Within Stillinger-Weber (force field), Cd₂STe(100) (Pmn2₁) (film thickness 13.1 Å) is found to have a surface energy σ of 0.7 J m⁻².
Within r²SCAN, the (21-30) surface of ScHf3Zr2 (P-62m) is found to have a surface energy σ of 1.9 J m⁻².
Within r2SCAN+U, YCrSeO₆(0001) (P3̄1c) (terminated by a half-occupied layer of CrSe, with 3 O beneath) is found to have a surface energy σ of 1.1 J m⁻².
Cs₃Zn₃BiP₂(201) (Cmcm) was studied in r²SCAN, where its surface energy σ equals 0.3 J m⁻².
Within r2SCAN+rVV10, the (001) surface of CaSi7N10 (Pc) (remark: may be polar) is found to have a surface energy σ of 2.6 J m⁻².
Within r²SCAN, Ca₃Pd₇Si₄(111) (C2/m) is found to have a surface energy σ of 1.1 J m⁻².
GeV₄S₈(110) (I4̄m2) (terminated by 2 S, with 2 S and 2 V beneath) was studied in r²SCAN, where its surface energy σ equals 0.4 J m⁻².
Within r2SCAN+rVV10, InSbS₃(100) (Pnma) is found to have a surface energy σ of 0.1 J m⁻².
Within r²SCAN, NaCdSb(100) (Pbca) is found to have a surface energy σ of 0.4 J m⁻².
Within r²SCAN, Ni₃Ge(101̄0) (P6₃/mmc) (treated as non-magnetic) is found to have a surface energy σ of 1.8 J m⁻².
Within r²SCAN, FeCoB(121) (Ima2) is found to have a surface energy σ of 2.6 J m⁻².
KAg₃GaTa₃O₁₂(001) (P2₁/m) was studied in PBEsol, where its surface energy σ equals 0.6 J m⁻².
Within PBEsol, the (10-11) surface of PtCu (P-6m2) is found to have a surface energy σ of 2.0 J m⁻².
Within r2SCAN+rVV10, the (031) surface plane of dimorphite (As₄S₃) is found to have a surface energy σ of 0.2 J m⁻².
Within r²SCAN, the (100) surface of NiMn2Te4 (Fd-3m) is found to have a surface energy σ of 0.4 J m⁻².
Be₃GeSiON₄(101) (Imm2) was studied in r²SCAN (remark: may be polar), where its surface energy σ equals 2.5 J m⁻².
Within r²SCAN, MgTiN₂(0001) (R3̄m) (remark: may be polar) is found to have a surface energy σ of 4.2 J m⁻².
The (001) surface of Hf2CuGe2 (C2/m) (8.6 Å film) was studied in HSE06 (remark: doubtful: it includes the strain energy of another functional's geometry), where its surface energy σ equals 1.8 J m⁻².
Within r²SCAN, CaCu₂SiSeS₃(001) (Cm) is found to have a surface energy σ of 0.4 J m⁻².
Within r2SCAN+rVV10, RbInBr₂(101̄4) (R3̄m) is found to have a surface energy σ of 0.1 J m⁻².
Within r²SCAN, Cd₃₂SnSe₂₃S₈(110) (Cm) is found to have a surface energy σ of 0.3 J m⁻².
Within r²SCAN, CsIr₄Al₃Ge(001) (P4/nmm) is found to have a surface energy σ of 0.0 J m⁻².
CaPdIn₄(112) (Cmcm) was studied in r²SCAN, where its surface energy σ equals 0.7 J m⁻².
Ti₂NbBi(112) (P4₂/mmc) was studied in LDA, where its surface energy σ equals 1.6 J m⁻².
NbVF₆(011) (P1̄) (F-terminated, with 2 F beneath) was studied in r2SCAN+U, where its surface energy σ equals 0.4 J m⁻².
Within r²SCAN, SmCu₆In₆(001) (Immm) is found to have a surface energy σ of 1.1 J m⁻².
The (102) surface of GdZrCu4Si4 (P4/mmm) was studied in r²SCAN, where its surface energy σ equals 1.5 J m⁻².
Cu3Au-type CrPt₃(311) (film thickness 4.7 Å) was studied in PET-OMat-S (machine-learned potential), where its surface energy σ equals 2.0 J m⁻².
Within PET-OMat-S (machine-learned potential), the (110) surface of Mn3Fe3Ni4 (P4/mmm) (6.9 Å film) is found to have a surface energy σ of 2.3 J m⁻².
Within r²SCAN, Na₂GeO₃(010) (Cc) (remark: perhaps lowered by a distortion) is found to have a surface energy σ of 0.8 J m⁻².
Within HSE06, Zr₂NiGe₂(010) (C2/m) (film thickness 7.9 Å) (remark: doubtful: it includes the strain energy of another functional's geometry) is found to have a surface energy σ of 2.3 J m⁻².
Within r²SCAN, the (111) surface of CaMg2(CO3)3 (Cc) is found to have a surface energy σ of 0.7 J m⁻².